Calculated properties

Task: estimate the DFT (r2SCAN) result for Pd3Au3Zn2 [P-62m].
Answer: energy above hull 32 meV/atom, cohesive energy 3.51 eV/atom, states at Fermi level 0.27 per eV per atom, unenhanced Sommerfeld coefficient 5.12 mJ/(mol K²), density 13.83 g/cm³ and formation energy with spin-orbit coupling -0.324 eV/atom

Task: estimate the DFT (r2SCAN) result for Au4GaSn [Cmc21].
Answer: energy above hull 53 meV/atom, cohesive energy 3.37 eV/atom, states at Fermi level 0.35 per eV per atom, unenhanced Sommerfeld coefficient 4.98 mJ/(mol K²), density 13.88 g/cm³ and formation energy with spin-orbit coupling -0.068 eV/atom

Q: What does DFT (r2SCAN) give for Tm2RuB6 [Pbam]?
A: The energy above hull is 0.0 meV/atom, the states at Fermi level is 0.09 per eV per atom, the unenhanced Sommerfeld coefficient is 1.80 mJ/(mol K²) and the density is 9.00 g/cm³.

Task: estimate the DFT (r2SCAN) result for AuSc6S4 [Cmcm].
Answer: energy above hull 0.0 meV/atom, cohesive energy 5.32 eV/atom, states at Fermi level 0.56 per eV per atom, unenhanced Sommerfeld coefficient 14.6 mJ/(mol K²), density 4.75 g/cm³ and formation energy with spin-orbit coupling -1.748 eV/atom

Q: What does DFT (r2SCAN) give for Sc6AlAs2 [P-62m]?
A: The energy above hull is 49 meV/atom, the cohesive energy is 4.54 eV/atom, the states at Fermi level is 0.51 per eV per atom, the unenhanced Sommerfeld coefficient is 10.89 mJ/(mol K²) and the density is 3.92 g/cm³.

Task: estimate the DFT (r2SCAN) result for RhPdSn4 [P4/mmm].
Answer: energy above hull 0.0 meV/atom, cohesive energy 4.14 eV/atom, states at Fermi level 0.36 per eV per atom, unenhanced Sommerfeld coefficient 5.10 mJ/(mol K²), density 8.65 g/cm³ and formation energy with spin-orbit coupling -0.369 eV/atom

Task: estimate the DFT (r2SCAN) result for CaMg3Cu8 [R3m].
Answer: energy above hull 4 meV/atom, cohesive energy 3.32 eV/atom, states at Fermi level 0.40 per eV per atom, unenhanced Sommerfeld coefficient 11.4 mJ/(mol K²) and density 5.83 g/cm³

Q: What does DFT (r2SCAN) give for TiIr4Zn2Ga [P4/mmm]?
A: The energy above hull is 0.0 meV/atom, the cohesive energy is 5.49 eV/atom, the states at Fermi level is 0.18 per eV per atom, the unenhanced Sommerfeld coefficient is 3.36 mJ/(mol K²), the density is 15.28 g/cm³ and the formation energy with spin-orbit coupling is -0.594 eV/atom.

Q: What does DFT (r2SCAN) give for RhIrGa2 [P4/mmm]?
A: The energy above hull is 4 meV/atom, the cohesive energy is 5.14 eV/atom, the states at Fermi level is 0.43 per eV per atom, the unenhanced Sommerfeld coefficient is 4.04 mJ/(mol K²), the density is 13.16 g/cm³ and the formation energy with spin-orbit coupling is -0.565 eV/atom.

Q: What does DFT (r2SCAN) give for Hf4Ir3Pd [Pm]?
A: The energy above hull is 21 meV/atom, the cohesive energy is 7.31 eV/atom, the states at Fermi level is 0.73 per eV per atom, the unenhanced Sommerfeld coefficient is 13.68 mJ/(mol K²), the density is 16.04 g/cm³ and the formation energy with spin-orbit coupling is -0.950 eV/atom.

Q: What does DFT (r2SCAN) give for ZrAuZn2 [Cmcm]?
A: The energy above hull is 0.0 meV/atom, the cohesive energy is 3.44 eV/atom, the states at Fermi level is 0.48 per eV per atom, the unenhanced Sommerfeld coefficient is 4.56 mJ/(mol K²), the density is 10.26 g/cm³ and the formation energy with spin-orbit coupling is -0.451 eV/atom.

Task: estimate the DFT (r2SCAN) result for MnFe2Ir5 [Pbam].
Answer: energy above hull 50 meV/atom, cohesive energy 6.20 eV/atom, states at Fermi level 0.65 per eV per atom, unenhanced Sommerfeld coefficient 12.32 mJ/(mol K²), density 17.18 g/cm³ and formation energy with spin-orbit coupling -0.178 eV/atom

Q: What does DFT (r2SCAN) give for SrPdPtGa2 [P4/nmm]?
A: The energy above hull is 0.0 meV/atom, the cohesive energy is 4.33 eV/atom, the states at Fermi level is 0.46 per eV per atom, the unenhanced Sommerfeld coefficient is 5.45 mJ/(mol K²), the density is 8.86 g/cm³ and the formation energy with spin-orbit coupling is -0.862 eV/atom.

Task: estimate the DFT (r2SCAN) result for SrRh2InSn [P4/nmm].
Answer: energy above hull 0.0 meV/atom, cohesive energy 4.31 eV/atom, states at Fermi level 0.45 per eV per atom, unenhanced Sommerfeld coefficient 5.35 mJ/(mol K²), density 7.90 g/cm³ and formation energy with spin-orbit coupling -0.642 eV/atom

Q: What does DFT (r2SCAN) give for Ti2TaZn [P4/mmm]?
A: The energy above hull is 41 meV/atom, the cohesive energy is 4.80 eV/atom, the states at Fermi level is 0.71 per eV per atom, the unenhanced Sommerfeld coefficient is 6.72 mJ/(mol K²), the density is 8.46 g/cm³ and the formation energy with spin-orbit coupling is -0.099 eV/atom.

Q: What does DFT (r2SCAN) give for LaMgAu2Ga [I-4m2]?
A: The energy above hull is 63 meV/atom, the cohesive energy is 3.79 eV/atom, the states at Fermi level is 0.60 per eV per atom, the unenhanced Sommerfeld coefficient is 7.05 mJ/(mol K²), the density is 9.49 g/cm³ and the formation energy with spin-orbit coupling is -0.749 eV/atom.